Computed values

Within r2SCAN+U, the (110) face of Ni3Ca2O8 (C2/m) (spin polarization neglected) is found to have a surface formation energy of 1.4 J m⁻².